First-principles data

Within rev-vdW-DF2, NbTe3 in P21/m is found to have a magnetic moment of 0.00 μB/formula unit.
lead sulfide in P63/mmc was studied in DFT (PBE), where its net moment per formula unit equals 0.00 μB.
CaV3Rh4O12 in Im-3 was studied in PBE+U (remark: another spin order may be lower), where its net magnetic moment equals 5.92 μB per formula unit.
PtAu2ZrO5 in Pmn21 was studied in DFT (r2SCAN), where its total spin moment per formula unit equals 0.00 μB.
Within DFT (r2SCAN), Pd12P2H5 in Pmm2 is found to have a magnetic moment per formula unit of 0.00 μB.
Within DFT (r2SCAN), Y3AsN4 in I-43m is found to have a magnetic moment of 0.00 μB/formula unit.
SrEuCu2As2 in P-3m1 was studied in PBEsol+SOC (remark: another spin order may be lower), where its total spin moment per formula unit equals 6.96 μB.
Within DFT (r2SCAN), Zr3Co4Si4 in Immm is found to have a total magnetic moment of 0.00 μB per formula unit.
TlPuSe2 in P63/mmc was studied in r2SCAN+rVV10, where its net magnetic moment equals 0.00 μB/formula unit.
Within DFT (PBE), BaH2B2O5 in Cm is found to have a total magnetic moment of 0.00 μB per formula unit.
Within DFT (PBEsol), Ni3GeTe2 in P63/mmc is found to have a magnetic moment of 0.00 μB/formula unit.
FeNi4 in Immm was studied in DFT (r2SCAN), where its magnetic moment equals 5.78 μB/formula unit.